Computed values

PBE predicts that HfZr3Si4S4 (I4mm) has a unit-cell volume (24 atoms) of 409.3 Å³ and a volume per atom of 17.06 Å³.
LDA predicts that TaMoS$_{4}$ (tantalum molybdenum sulfide) (P$\bar{6}$m2) has a volume of the conventional unit cell of 104.9 Å³ and a number of formula units Z of 1.
CHGNet 0.3.0 (machine-learned potential) gives PbSn$_{3}$S$_{4}$ (lead tin sulfide) (R$\bar{3}$m) a conventional cell volume (hexagonal axes) of 612.7 Å³ and a number of atoms in the cell of 24.
r²SCAN predicts that ordered SrBr$_{0.5}$Cl$_{1.5}$ (Pn$\bar{3}$m) has a volume of the conventional unit cell of 359.0 Å³, a number of atoms in the cell of 12 and a volume per atom of 29.92 Å³.
r²SCAN predicts that PbSi$_{3}$C$_{3}$Sn (Pm) has a unit-cell volume of 128.4 Å³, a number of atoms in the cell of 8 and a volume per atom of 16.05 Å³.
HSE06 gives BeZn2PbTe4 (P-42m) a unit cell volume of 250.5 Å³, a number of formula units Z of 1 and a volume per atom of 31.31 Å³.
HISS gives IrGe (iridium germanide) (P6$_{3}$/mmc) a volume of the conventional unit cell of 63.27 Å³, a number of formula units Z of 2 and a volume per atom of 15.82 Å³.
HSE06 gives LiScTaCoCu2Al3 (Pm) a cell volume of 136.1 Å³ and a number of formula units Z of 1.